r²SCAN run on V4CoIr3 (space group I4/mmm) finished: log moment slope with log volume = 4.31, hydrostatic bulk modulus = 247 GPa
r²SCAN run on SrMnFeC₂ (space group I4̄m2, #119) finished: log moment slope with log volume = 1.65, hydrostatic bulk modulus = 94.0 GPa
r²SCAN run on NiPdO (space group P4/mmm) finished: log moment slope with log volume = 0.76, hydrostatic bulk modulus = 166 GPa
r²SCAN run on Pb₂MgReO₆ (space group Fm3̄m, #225) finished: log moment slope with log volume = 0.13, hydrostatic bulk modulus = 148 GPa
r²SCAN run on La₄Ag₃Sn (space group I4/mmm, #139) finished: log moment slope with log volume = -1.89, hydrostatic bulk modulus = 54.3 GPa
r²SCAN run on La2GdO3 (space group P-3m1) finished: log moment slope with log volume = 0.02, hydrostatic bulk modulus = 135 GPa
r²SCAN run on Hf2Co2Ir2GaAl (space group P-4m2) finished: log moment slope with log volume = 1.10, hydrostatic bulk modulus = 197 GPa
r²SCAN run on Ba₃CaPt₂O₉ (space group P3̄m1, #164) finished: log moment slope with log volume = 0.06, hydrostatic bulk modulus = 133 GPa
r²SCAN run on Ti₃PdAu (space group I4mm, #107) finished: log moment slope with log volume = 1.13, hydrostatic bulk modulus = 139 GPa
r2SCAN+U run on Sr2Fe2O5 (space group Ima2) finished: log moment slope with log volume = 0.08, hydrostatic bulk modulus = 128 GPa
r²SCAN run on GdRh₃B₂ (space group P6/mmm, #191) finished: log moment slope with log volume = 0.04, hydrostatic bulk modulus = 219 GPa
r²SCAN run on HfMnFe₄ (space group F4̄3m, #216) finished: log moment slope with log volume = 1.30, hydrostatic bulk modulus = 132 GPa